Computed values

r²SCAN predicts that the radium bismuth oxide RaBiO3 (space group Pm-3m) has a density of 9.37 g/cm³, a cohesive energy of 4.39 eV/atom and a states at Fermi level of 0.165 per eV per atom.
r2SCAN+rVV10 gives the sodium calcium arsenide NaCaAs (space group Pnma) a density of 2.94 g/cm³ and a cohesive energy of 3.15 eV/atom.
GGA-PBE predicts that the praseodymium osmium boride PrOs2B2 (space group Fddd) has a density of 11.74 g/cm³, an energy above competing phases of -72 meV/atom and a states at Fermi level of 0.40 per eV per atom.
r2SCAN+U predicts that NiO(OH) (space group Cm) has a density of 4.64 g/cm³ and an energy above competing phases of 40 meV/atom. In the lab, NiO(OH) (β) shows a density of 4.68 g/cm³.
GGA-PBE gives the lead tungsten oxide PbWO4 (space group P3121) a density of 5.62 g/cm³, an energy above competing phases of 23 meV/atom and a cohesive energy of 5.88 eV/atom. When PbWO4 (tetragonal, I41/a) is measured, the density is 8.28 g/cm³.
GGA-PBE gives Ni2B2O (space group I4/mmm) a density of 4.49 g/cm³, a cohesive energy of 5.68 eV/atom and a states at Fermi level of 0.09 per eV per atom.
r²SCAN gives the yttrium zinc silicide YZnSi (space group P-6m2) a density of 5.15 g/cm³, a cohesive energy of 4.14 eV/atom and a states at Fermi level of 0.39 per eV per atom.
r²SCAN predicts that Rb2NaOsO6 (space group Fmm2) has a density of 5.17 g/cm³ and a cohesive energy of 4.20 eV/atom.
r²SCAN predicts that the calcium iron carbide CaFeC2 (space group Amm2) has a density of 3.79 g/cm³ and a cohesive energy of 5.56 eV/atom.
r²SCAN gives BaPt2Ga3 (space group P6/mmm) a density of 10.15 g/cm³, a cohesive energy of 4.31 eV/atom and a states at Fermi level of 0.62 per eV per atom.
r²SCAN gives Rb2(N3)Br (space group I4/mmm) a density of 3.29 g/cm³, an energy above competing phases of 11 meV/atom and a cohesive energy of 3.64 eV/atom.
r²SCAN gives the scandium beryllium germanide ScBeGe (space group P63/mmc) a density of 4.50 g/cm³, a cohesive energy of 4.55 eV/atom and a states at Fermi level of 0.41 per eV per atom.
r²SCAN gives TeO3 (space group Pnma) a density of 6.18 g/cm³, an energy above competing phases of 17 meV/atom and a cohesive energy of 3.61 eV/atom. Measurements on TeO3 (R-3c) find a density of 5.07 g/cm³.
r²SCAN gives Th3Ru4Os2P6 (space group I4/mmm) a density of 10.75 g/cm³, an energy above competing phases of 70 meV/atom, a cohesive energy of 6.29 eV/atom and a states at Fermi level of 0.43 per eV per atom.
r²SCAN gives the potassium gold sulfide KAuS2 (space group P4/mbm) a density of 5.02 g/cm³, an energy above competing phases of -23 meV/atom and a cohesive energy of 3.25 eV/atom.
r²SCAN gives intermetallic HfAuZn (space group P63/mmc) a density of 13.64 g/cm³, a cohesive energy of 4.16 eV/atom and a states at Fermi level of 0.39 per eV per atom.